At the r2SCAN+rVV10 level, C6H16Cl2N2Pd (Cc, no. 9) shows a C46 of -2.5 GPa. According to r²SCAN, GdY3O6 (C2, no. 5) has a C46 of -0.3 GPa. At the r²SCAN level, YRhAu2 (I4/mmm, no. 139) shows a C11 of 188 GPa, a C12 of 132 GPa, a C13 of 110 GPa, a C33 of 190 GPa, a C44 of 65.6 GPa and a C66 of 74.6 GPa. According to r²SCAN, TlCr4VS8 (Cm) has a C11 of 109 GPa, a C12 of 28.8 GPa, a C13 of 37.7 GPa, a C22 of 147 GPa, a C23 of 36.3 GPa and a C33 of 108 GPa. According to r²SCAN, K4SnSb2F14 (P-1) has a C45 of -1.5 GPa, a C46 of 3.2 GPa and a C56 of 0.4 GPa. According to r²SCAN, HfRh2Al5 (I4/mmm, no. 139) has a C11 of 234 GPa, a C12 of 81.6 GPa, a C13 of 96.7 GPa, a C33 of 213 GPa, a C44 of 98.7 GPa and a C66 of 115 GPa. According to r2SCAN+U, SrCaNi(PO4)2 (P-1) has a C44 of 50.3 GPa, a C55 of 45.5 GPa, a C66 of 36.9 GPa, a C14 of 10.1 GPa, a C15 of 16.6 GPa and a C16 of 6.4 GPa. At the r2SCAN+rVV10 level, KZnInCl4 (P21/m, no. 11) shows a C44 of 6.2 GPa, a C55 of 9.9 GPa, a C66 of 1.0 GPa, a C15 of -7.2 GPa, a C25 of 0.6 GPa and a C35 of 3.0 GPa. According to r2SCAN+rVV10, C14H11NO2 (P-1) has a C44 of 13.9 GPa, a C55 of 12.2 GPa, a C66 of 10.0 GPa, a C14 of -1.7 GPa, a C15 of 7.1 GPa and a C16 of -2.6 GPa. At the r2SCAN+rVV10 level, V2MoTe5Se (Cm, no. 8) shows a C44 of 12.7 GPa, a C55 of 13.6 GPa, a C66 of 33.3 GPa, a C15 of -2.9 GPa, a C25 of 3.1 GPa and a C35 of -0.3 GPa. At the r²SCAN level, MnPd3Pt4 (C2/m, no. 12) shows a C46 of -21.1 GPa. According to r²SCAN, Cs3PO3S (P21/m) has a C44 of 14.5 GPa, a C55 of 13.6 GPa, a C66 of 10.9 GPa, a C15 of 2.5 GPa, a C25 of 2.8 GPa and a C35 of 0.4 GPa. According to r²SCAN, Cr2Ni3Rh3 (Pmmm, no. 47) has a C44 of 158 GPa, a C55 of 143 GPa and a C66 of 161 GPa. According to r²SCAN, Sc2SiS (R-3m, no. 166) has a C11 of 130 GPa, a C12 of 57.9 GPa, a C13 of 59.8 GPa, a C33 of 157 GPa, a C44 of 73.9 GPa and a C14 of 17.9 GPa. At the r²SCAN level, MnAu6Sn (C2/m, no. 12) shows a C11 of 155 GPa, a C12 of 117 GPa, a C13 of 108 GPa, a C22 of 143 GPa, a C23 of 123 GPa and a C33 of 130 GPa. According to r2SCAN+rVV10, Co3RhTe8 (C2/m, no. 12) has a C46 of 9.7 GPa.